DFT results

| Formula | Space group | Method | Conduction-band effective mass [m₀] |
|---|---|---|---|
| TlHgO(PO4) | C2/c, No. 15 | r2SCAN | 0.36 |